Computed values

Calculations on cubic Ca3LaAu4 (Im-3m, No. 229) with r2SCAN yield an energy above the convex hull of 37 meV/atom, a cohesive energy of 3.81 eV per atom, a D(EF) of 0.67 per eV per atom, a bare Sommerfeld coefficient of 12.72 mJ/(mol K²), a density of 8.94 g/cm^3 and a formation energy E_f calculated with spin–orbit coupling (SOC) of -0.841 eV per atom. With r2SCAN, we obtain for MgAg4Ga4 (C2/m) an energy above the convex hull of 76 meV/atom, a cohesive energy of 2.71 eV per atom, a D(EF) of 0.33 per eV per atom, a bare Sommerfeld coefficient of 7.11 mJ/(mol K²) and a density of 7.61 g/cm^3. Calculations on rhombohedral DyGa3 (R-3m, No. 166) with r2SCAN yield an energy above the convex hull of 10 meV/atom, a D(EF) of 0.27 per eV per atom, a bare Sommerfeld coefficient of 2.52 mJ/(mol K²) and a density of 8.17 g/cm^3. With r2SCAN, we obtain for orthorhombic Ca3Zn4Si4 (Immm, No. 71) an energy above the convex hull of 41 meV/atom, a cohesive energy of 3.21 eV per atom, a D(EF) of 0.14 per eV per atom, a bare Sommerfeld coefficient of 3.7 mJ/(mol K²) and a density of 4.00 g/cm^3. With r2SCAN+rVV10, harmonic, at constant volume, we obtain for monoclinic NbPdTe2 (P21/c, No. 14) a molar heat capacity at constant volume at 298 K (harmonic, r²SCAN) of 96.0 J/(mol K). With r2SCAN, we obtain for monoclinic Sr2Rh2Al (C2/c, No. 15) an energy above the convex hull of 51 meV/atom, a cohesive energy of 4.15 eV per atom, a D(EF) of 0.39 per eV per atom, a bare Sommerfeld coefficient of 4.65 mJ/(mol K²) and a density of 5.85 g/cm^3. With PBEsol+DMFT, we obtain for MgLaNi2Ga2 (P-3m1) a Sommerfeld coefficient γ of 9.756 mJ/(mol K²). With r2SCAN, we obtain for trigonal Ni2Se3 (P-31c, No. 163) an energy above the convex hull of 34 meV/atom, a cohesive energy of 3.70 eV per atom, a D(EF) of 0.43 per eV per atom, a bare Sommerfeld coefficient of 5.05 mJ/(mol K²) and a density of 6.69 g/cm^3. With r2SCAN, we obtain for rhombohedral Ca3Ag2Ga7 (R-3m, No. 166) an energy above the convex hull of 79 meV/atom, a cohesive energy of 3.05 eV per atom, a D(EF) of 0.34 per eV per atom, a bare Sommerfeld coefficient of 9.6 mJ/(mol K²) and a density of 5.79 g/cm^3. With PBEsol+DMFT, we obtain for monoclinic FeTi2S4 (C2/m, No. 12) (2 GPa) a Sommerfeld coefficient γ of 12.453 mJ/(mol K²). Calculations on YMn4B (P6/mmm) with r2SCAN yield an energy above the convex hull of 79 meV/atom, a cohesive energy of 4.03 eV per atom, a D(EF) of 0.83 per eV per atom, a bare Sommerfeld coefficient of 11.70 mJ/(mol K²) and a density of 6.05 g/cm^3. Calculations on monoclinic La6Ge2PSe3 (C2/m, No. 12) with r2SCAN+rVV10 yield an energy above the convex hull of 0.0 meV/atom, a cohesive energy of 5.60 eV per atom, a D(EF) of 0.22 per eV per atom, a bare Sommerfeld coefficient of 6.2 mJ/(mol K²) and a density of 5.92 g/cm^3. With r2SCAN, we obtain for Au5SnGe (P4/mmm) an energy above the convex hull of 97 meV/atom, a cohesive energy of 3.40 eV per atom, a D(EF) of 0.33 per eV per atom, a bare Sommerfeld coefficient of 5.46 mJ/(mol K²), a density of 14.49 g/cm^3 and a formation energy E_f calculated with spin–orbit coupling (SOC) of 0.071 eV per atom. Calculations on MgRu4Sn3 (I4/mmm) with r2SCAN yield an energy above the convex hull of 10 meV/atom, a cohesive energy of 4.74 eV per atom, a D(EF) of 0.30 per eV per atom, a bare Sommerfeld coefficient of 5.60 mJ/(mol K²), a density of 10.23 g/cm^3 and a formation energy E_f calculated with spin–orbit coupling (SOC) of -0.155 eV per atom. With r2SCAN, we obtain for tetragonal Rh2CuIn (P4/mmm, No. 123) an energy above the convex hull of 75 meV/atom, a cohesive energy of 4.49 eV per atom, a D(EF) of 0.80 per eV per atom, a bare Sommerfeld coefficient of 7.60 mJ/(mol K²) and a density of 10.94 g/cm^3. With r2SCAN+rVV10, we obtain for glassy 90.5La2O3-9.5ZrO2 (mol%) (remark: a learned potential made the glass) a S_vib(300 K) of 3.25 k_B per atom and a zero point energy EZP of 47.4 meV/atom. With r2SCAN, we obtain for tetragonal Ti3Mn2Pt (P4/mmm, No. 123) a cohesive energy of 4.83 eV per atom, a D(EF) of 0.27 per eV per atom, a bare Sommerfeld coefficient of 3.78 mJ/(mol K²), a density of 8.97 g/cm^3 and a formation energy E_f calculated with spin–orbit coupling (SOC) of -0.460 eV per atom. With PBEsol+DMFT, we obtain for a sheet of hexagonal Co2AsTe2 (P63/mmc, No. 194) (2L) a Sommerfeld coefficient γ of 7.225 mJ/(mol K²). With r2SCAN+U, harmonic, we obtain for orthorhombic potassium vanadium trioxide (KVO3) (Pbcm, No. 57) (element: V) an upper limit over lower limit of the lowest-frequency gap in the r2SCAN+U phonon spectrum (set to 1 without a gap) of 1.26, an E_ZPE (r²SCAN+U) of 65.8 meV/atom, a vibrational entropy at 298 K (r2SCAN+U) of 126.0 J/(mol K), a mean vanadium vibration frequency ⟨ω⟩ at the r²SCAN+U level of 404 cm^-1 and a mean force constant of the vanadium sublattice at the r²SCAN+U level of 794 N/m. Calculations on D019 Ti3Sn with PBEsol+DMFT yield a Sommerfeld coefficient γ of 14.956 mJ/(mol K²). Calculations on hexagonal BaAg2Al (P63/mmc, No. 194) with r2SCAN yield an energy above the convex hull of 44 meV/atom, a cohesive energy of 3.10 eV per atom, a D(EF) of 0.53 per eV per atom, a bare Sommerfeld coefficient of 4.96 mJ/(mol K²) and a density of 5.87 g/cm^3. Experimentally, Ni3ZnGa3 (Ia-3d) has a density of 8.01 g/cm³ (Ga4Ni3 type, X-ray diffraction). Calculations on cubic Ni3ZnGa3 (Ia-3d, No. 230) with r2SCAN yield an energy above the convex hull of 0.0 meV/atom, a cohesive energy of 3.81 eV per atom, a D(EF) of 0.33 per eV per atom, a bare Sommerfeld coefficient of 5.46 mJ/(mol K²) and a density of 8.25 g/cm^3. With r2SCAN, we obtain for orthorhombic CsMgZnF6 (Imma, No. 74) an energy above the convex hull of 13 meV/atom, a cohesive energy of 3.87 eV per atom, a D(EF) of 0.35 per eV per atom, a bare Sommerfeld coefficient of 7.38 mJ/(mol K²) and a density of 4.12 g/cm^3. Calculations on tetragonal Sc4OsCd3 (P4/mmm, No. 123) with r2SCAN yield an energy above the convex hull of 8 meV/atom, a cohesive energy of 3.83 eV per atom, a D(EF) of 0.69 per eV per atom, a bare Sommerfeld coefficient of 13.04 mJ/(mol K²), a density of 7.18 g/cm^3 and a formation energy E_f calculated with spin–orbit coupling (SOC) of -0.395 eV per atom. With PBEsol+DMFT, we obtain for rhombohedral Hf2TiN2 (R-3m, No. 166) ([0001]–[1-100] shear strain: +3.38%) a Sommerfeld coefficient γ of 4.175 mJ/(mol K²). Calculations on orthorhombic SrCaAgSi3 (Fmmm, No. 69) with r2SCAN yield an energy above the convex hull of 9 meV/atom, a cohesive energy of 3.97 eV per atom, a D(EF) of 0.14 per eV per atom, a bare Sommerfeld coefficient of 1.92 mJ/(mol K²) and a density of 3.89 g/cm^3. Calculations on triclinic AgMo6Se4S4 (P1, No. 1) with r2SCAN yield an energy above the convex hull of 45 meV/atom, a cohesive energy of 4.55 eV per atom, a D(EF) of 0.55 per eV per atom, a bare Sommerfeld coefficient of 19.4 mJ/(mol K²) and a density of 6.29 g/cm^3. With PBEsol+DMFT, we obtain for Rh2Cu3 (R-3m) (on the lattice of Au2Cu3) a Sommerfeld coefficient γ of 33.255 mJ/(mol K²). With r2SCAN, harmonic, at constant volume, we obtain for cubic Nb6InSi (F4132, No. 210) a molar heat capacity at constant volume at 298 K (harmonic, r²SCAN) of 188.8 J/(mol K). With r2SCAN, we obtain for orthorhombic ScPd4Pt (Cmmm, No. 65) an energy above the convex hull of 0.0 meV/atom, a cohesive energy of 5.01 eV per atom, a D(EF) of 0.89 per eV per atom, a bare Sommerfeld coefficient of 12.54 mJ/(mol K²), a density of 11.91 g/cm^3 and a formation energy E_f calculated with spin–orbit coupling (SOC) of -0.648 eV per atom. With r2SCAN+rVV10, we obtain for monoclinic AlTeS3 (P21/c, No. 14) a constant-volume heat capacity at 50 K of 36.0 J/(mol K), a constant-volume heat capacity at 100 K of 65.5 J/(mol K), a constant-volume heat capacity at 200 K of 97.0 J/(mol K), a constant-volume heat capacity at 298 K of 110.0 J/(mol K), a constant-volume heat capacity at 600 K of 120.5 J/(mol K) and a constant-volume heat capacity at 1000 K of 123.0 J/(mol K). In the lab, TiAl (P4/mmm) shows a linear thermal expansion coefficient of 10.8 10⁻⁶/K (298 K), a linear thermal expansion coefficient of 11 10⁻⁶/K (296 to 1273 K) and a heat capacity of 48.6 J/(mol K). With r2SCAN, we obtain for TiAl (P63/mmc) a lowest ω_opt(Γ) (< 0 if imaginary) of 138.4 cm^-1, a linear CTE α_avg (300 K) of 8.953 ppm/°C, an α⊥c(300 K) of 11.69 ppm/°C, a c-axis coefficient of thermal expansion (CTE) at 300 K of 3.473 ppm/°C, an overall Grueneisen parameter (T = 300 K) of 1.289 and an isobaric heat capacity at 300 K of 47.10 J/(mol K).